Simulation summary

| Formula | Symmetry | Method | Square root of the per-axis mean-square displacement (MSD) of Li at 298 K [Å] | Square root of the per-axis mean-square displacement (MSD) of N at 298 K [Å] | Square root of the per-axis mean-square displacement (MSD) of O at 298 K [Å] |
|---|---|---|---|---|---|
| LiNO3 (lithium nitrate) | R-3c, #167 | r2SCAN | 0.133 | 0.092 | 0.110 |